DFT results

crystal, space group, theory, remark, net magnetic moment [μB per formula unit]
Mn3WO6, R-3, r²SCAN+U, the magnetic order is undecided, 5.0
CuDy2BaO5, Pnma, r²SCAN+U, in its own antiferromagnetic order; 4f moments left out, 0.00